Mg3Ba4 in R-3m, rhombohedral by r²SCAN => Ba 5p orbital occupancy per atom 6.0, occupied Ba 5p band centre relative to EF -14.53 eV
Ti3PtS8 in R-3m, rhombohedral by r2SCAN+rVV10 => Pt 5d orbital occupancy per atom 8.2, VBM-referenced center of mass of the occupied Pt 5d partial DOS -4.49 eV, Ti 3d orbital occupancy per atom 2.6, VBM-referenced center of mass of the occupied Ti 3d partial DOS -3.24 eV, S 3p orbital occupancy per atom 4.5, VBM-referenced center of mass of the occupied S 3p partial DOS -2.98 eV
SrCa7Mn7TiO23 in P1 by r2SCAN+U => Mn 3d orbital occupancy per atom 4.8, occupied Mn 3d band centre relative to EF -4.73 eV, Ti 3d orbital occupancy per atom 2.0, occupied Ti 3d band centre relative to EF -4.54 eV, O 2p orbital occupancy per atom 5.1, occupied O 2p band centre relative to EF -3.43 eV
YBaSe2 in R3m, rhombohedral by r2SCAN+rVV10 => Ba 5p orbital occupancy per atom 6.0, occupied Ba 5p band centre relative to EF -14.57 eV, Y 4d orbital occupancy per atom 2.0, Se 4p orbital occupancy per atom 5.0, occupied Se 4p band centre relative to EF -4.32 eV